Within r²SCAN, monoclinic Zn2PaNpO8 [C2/m, no. 12] is found to have an energy above hull of 62 meV/atom, a cohesive energy of 5.63 eV/atom, a density of 7.80 g/cm³ and a formation energy with spin-orbit coupling of -2.632 eV/atom. MoTeO6 [R-3] was studied in r²SCAN, where its field gradient Vzz (Mo) equals -1.54 ×10²¹ V/m², its field gradient's asymmetry (Mo) equals 0.00, its quadrupole coupling size (Mo) equals 0.817 MHz, its highest NQR line (Mo) equals 0.245 MHz, its field gradient Vzz (Te) equals -1.36 ×10²¹ V/m² and its field gradient's asymmetry (Te) equals 0.00. tetragonal Ba2NiPt4Sb3 [P-4m2, no. 115] was studied in r²SCAN, where its sizes of spin moments (with spin-orbit coupling, Ni) equals 1.00 μB. Within r²SCAN, K3BiO4 [P-1] is found to have a rms displacement at 298 K (O, a) of 0.120 Å, a rms displacement at 298 K (O, b) of 0.134 Å and a rms displacement at 298 K (O, c) of 0.153 Å.